* K2NpBr2Cl4 [No. 139]: r²SCAN+U mean Bader basin volume (K) 25.2 Å³, mean Bader basin volume (Np) 18.3 Å³, mean Bader basin volume (Br) 41.1 Å³, mean Bader basin volume (Cl) 35.2 Å³